Computed values

crystal; theory; remark; supersaturation [eV]
niobium-doped WS2 containing 30 mol% MoS2, with a dopant concentration of 10^20.56 cm⁻³, after growth in 10^−4 bar of hydrogen at 900 °C and anion share 1 followed by annealing at 550 °C; VASP (PBEsol); hydrogen from H2 or its compound with the anion, whichever gives it the lower chemical potential; -0.127
lithium-doped ZnSe containing 25 mol% ZnS, with a dopant concentration of 10^15.3 cm⁻³, after growth in 10^−1 bar of hydrogen at 1000 °C and anion share 0.83 followed by annealing at 500 °C; HSE (33% exact exchange) defect and phase energies in mass action; hydrogen from H2 or its compound with the anion, whichever gives it the lower chemical potential; -1.50